DFT results

In2STe2 (Imm2); DFT-PBEsol; minimum optical phonon frequency ω_min at the Γ point (imaginary modes negative): 46.35 cm-1; mean κ_lat (T = 300 K): 2.105 W/mK; κl,avg (300 K, no isotope scattering): 2.120 W/mK
trigonal Ga₂Tl₂S₃Te (P3m1), 2 GPa; rVV10; minimum optical phonon frequency ω_min at the Γ point (imaginary modes negative): 20.76 cm-1
BaAuGa3 (I4mm); HISS; minimum optical phonon frequency ω_min at the Γ point (imaginary modes negative): 69.96 cm-1
trigonal AlIn₅P₄Sb₂ (P3m1), ε_[11̄00] = +1.5%, uniaxial; DFT-PBEsol; minimum optical phonon frequency ω_min at the Γ point (imaginary modes negative): 24.48 cm-1
orthorhombic ordered Mg₀.₇₅Cd₀.₂₅O (Pmmm), ε_[100] = -0.75%, uniaxial; r2SCAN+D3(BJ); minimum optical phonon frequency ω_min at the Γ point (imaginary modes negative): 127.8 cm-1; mean clamped-ion dielectric constant: 3.549; isotropically averaged refractive index n(λ → ∞): 1.884
orthorhombic CoMo₂B₂ (Immm); DFT-PBEsol; minimum optical phonon frequency ω_min at the Γ point (imaginary modes negative): 224.8 cm-1
tetragonal Si₃Ge₂Sn (I4̄m2); PET-MAD-S 1.6 (machine-learned potential); minimum optical phonon frequency ω_min at the Γ point (imaginary modes negative): 71.85 cm-1; mean κ_lat (T = 300 K): 26.15 W/mK; 300 K lattice thermal conductivity (LTC) transverse to the c axis: 31.41 W/mK; κl,avg (300 K, no isotope scattering): 28.85 W/mK
orthorhombic ordered YP₀.₇₅Sb₀.₂₅ (Cmmm), lattice fixed to that of Y₄As₃Sb; DFT-r2SCAN; minimum optical phonon frequency ω_min at the Γ point (imaginary modes negative): 85.90 cm-1